formula, symmetry, case, theory, result
monoclinic K₂Hf₃Se₃S₃, "Cm, monoclinic", "wavelength: 633, thickness: 10", "r2SCAN+rVV10, from the optical spectrum", plasma frequency of the conduction electrons 3.35 eV
hexagonal NbRh, "P6₃/mmc, hexagonal", -, PW91, enthalpy of formation -0.06 eV/atom
orthorhombic CsLaCdS₃, "Cmcm, orthorhombic", -, r2SCAN+rVV10, cell volume per atom 30.5 Å3/atom
tetragonal Ca₂ZnP₂, "I4/mmm, tetragonal", -, PBEsol+D3, frequency of the lowest Γ-point optical mode (negative values denote imaginary frequencies) 40.16 cm-1